When CuMgBi [C2/m] is calculated with PET-OMat-S (machine-learned potential), the lowest optical phonon frequency at Γ (imaginary shown as negative) is 39.55 cm^-1.
When hexagonal Zr₃Cu₂NiGa₃ [P-62m] is calculated with PET-OMat-S (machine-learned potential), the lowest optical phonon frequency at Γ (imaginary shown as negative) is 125.1 cm^-1.
When RbNaTeBr6 [P312] is calculated with PET-MAD-S 1.6 (machine-learned potential), the lowest optical phonon frequency at Γ (imaginary shown as negative) is 13.60 cm^-1.
When monoclinic Tl₂SrPb₂Se₄ [C2/m] is calculated with DFT (PBEsol), the lowest optical phonon frequency at Γ (imaginary shown as negative) is 19.14 cm^-1.